Simulation summary

| compound | symmetry | method | remark | result |
|---|---|---|---|---|
| Ir1 O3 V1 | P-1, triclinic | r²SCAN+U | the magnetic order is undecided | largest atomic moment 0.91 μB; magnetisation 0.23 T; size of the spin polarisation at Fermi level 11 %; lead of parallel spins over the best other order 0.0 meV per magnetic atom |
| Cr1 Ga2 Ni2 | Cmmm, orthorhombic | r²SCAN | the magnetic order is undecided | largest atomic moment 2.85 μB; magnetisation 0.06 T; size of the spin polarisation at Fermi level 1 % |
| Nb1 O4 Sr2 | I4/mmm, tetragonal | r²SCAN | - | largest atomic moment 0.29 μB; magnetisation 0.00 T; size of the spin polarisation at Fermi level 0.00 %; lead of parallel spins over the best other order -6 meV per magnetic atom |
| O32 Sn1 Sr3 V12 | Cm, monoclinic | r²SCAN+U | the magnetic order is undecided | largest atomic moment 0.77 μB; magnetisation 0.07 T; lead of parallel spins over the best other order 0.0 meV per magnetic atom |
| Ta7CrFe8Sb8 | F-43m | r²SCAN | - | largest atomic moment 2.93 μB; magnetisation 0.03 T; size of the spin polarisation at Fermi level 100 %; lead of parallel spins over the best other order 4 meV per magnetic atom |
| La3 Li4 O18 Sr1 V6 | P4/mmm, tetragonal | r²SCAN | the magnetic order is undecided | largest atomic moment 1.12 μB; magnetisation 0.00 T; size of the spin polarisation at Fermi level 0.00 % |
| La1 Mn1 Ni2 | R-3m, rhombohedral | r²SCAN | - | largest atomic moment 3.62 μB; magnetisation 0.00 T; size of the spin polarisation at Fermi level 0.00 %; lead of parallel spins over the best other order -120 meV per magnetic atom |
| Ga2 Mn2 Si1 | P-3m1, trigonal | r²SCAN | the magnetic order is undecided | largest atomic moment 2.46 μB; magnetisation 0.77 T; size of the spin polarisation at Fermi level 33 %; lead of parallel spins over the best other order 3 meV per magnetic atom |
| Ge2 Li2 Mo9 O24 Y2 | P3m1, trigonal | r²SCAN+rVV10 | the magnetic order is undecided | largest atomic moment 0.13 μB; magnetisation 0.00 T; size of the spin polarisation at Fermi level 97 %; lead of parallel spins over the best other order 1 meV per magnetic atom |
| Sc7TaMo12O48 | P1 | r²SCAN | the magnetic order is undecided | largest atomic moment 0.23 μB; magnetisation 0.02 T |
| Bi2 Fe1 W1 | C2/m, monoclinic | r²SCAN+rVV10 | - | largest atomic moment 2.65 μB; magnetisation 0.00 T; size of the spin polarisation at Fermi level 0.00 % |
| L11 NiCu | R-3m, rhombohedral | r²SCAN | the magnetic order is undecided | largest atomic moment 0.46 μB; magnetisation 0.00 T; size of the spin polarisation at Fermi level 0.00 %; lead of parallel spins over the best other order -3 meV per magnetic atom |
| C1 Co1 F1 O3 | P-1, triclinic | r²SCAN+U+rVV10 | - | largest atomic moment 2.62 μB |
| Cu1 O5 Te1 Ti1 | C2/m, monoclinic | r²SCAN+rVV10 | - | largest atomic moment 0.63 μB; magnetisation 0.00 T; lead of parallel spins over the best other order -20 meV per magnetic atom |
| Ni5 Pd1 | Cmmm, orthorhombic | r²SCAN | - | largest atomic moment 0.86 μB; magnetisation 0.71 T; size of the spin polarisation at Fermi level 77 %; lead of parallel spins over the best other order 82 meV per magnetic atom |
| TlVS2 | Amm2 | r²SCAN | - | largest atomic moment 0.98 μB; magnetisation 0.00 T; size of the spin polarisation at Fermi level 0.00 %; lead of parallel spins over the best other order -53 meV per magnetic atom |